We ran MACE-MPA-0 (machine-learned potential) on HfZrNiSi3 (Amm2) (on the lattice of HfTiNiSi3) and found that its lowest optical phonon at the zone centre (negative if imaginary) is 113.2 cm⁻¹. When RbClF (I4/mmm) is calculated with DFT-r2SCAN, the lowest optical phonon at the zone centre (negative if imaginary) is 43.95 cm⁻¹. When α-beryllium oxide is calculated with DFT-PBEsol, the lowest optical phonon at the zone centre (negative if imaginary) is 323.7 cm⁻¹, the mean lattice thermal conductivity at 300 K is 367.7 W/(m K), the lattice thermal conductivity across the c axis at 300 K is 368.6 W/(m K), the lattice thermal conductivity along the c axis at 300 K is 366.0 W/(m K) and the mean lattice thermal conductivity at 300 K with a single isotope of each element is 375.6 W/(m K). In experiments on BeO (P63mc), the thermal conductivity is 2.5 W/(cm K) (approximate), the thermal conductivity is 370 W/(m K) (bromellite, in the basal plane) and the thermal conductivity is 250 W/(m K) (substrate). When Ga4AlAs3N2 (C2) is calculated with DFT-PBEsol, the lowest optical phonon at the zone centre (negative if imaginary) is 99.93 cm⁻¹. We ran PET-OMAD-S (machine-learned potential) on Lu3Ag2Al (P-3m1) and found that its lowest optical phonon at the zone centre (negative if imaginary) is 52.50 cm⁻¹. When NaAuZn2Sn (I4mm) is calculated with DFT-PBEsol, the lowest optical phonon at the zone centre (negative if imaginary) is 64.85 cm⁻¹. When SbAlPAs (Cc) is calculated with DFT (LDA), the lowest optical phonon at the zone centre (negative if imaginary) is 66.76 cm⁻¹. When KLaI4 (P4/mmm) is calculated with DFT-PBEsol, the lowest optical phonon at the zone centre (negative if imaginary) is 28.71 cm⁻¹, the mean electronic relative permittivity is 4.453 and the long-wavelength refractive index (mean over directions) is 2.110.